DFT results

Task: estimate the r²SCAN result for SrCu2GeS4 (space group Pmn21).
Answer: pressure coefficient of the band gap dE_g/dP 60.7 meV/GPa, computed change in band gap per unit volumetric strain -3.58 eV, computed volume deformation potential of the minimum direct band gap -3.59 eV and bulk modulus (K) 58.9 GPa

Task: estimate the r2SCAN+rVV10 with HSE06 band edges result for the ZnSnP2(100)/ZnSiAs2(100) interface, coincidence cell 3 (remark: not checked against measurements).
Answer: valence band lineup (film measured from the substrate) -0.22 eV and conduction band lineup (film measured from the substrate) -0.20 eV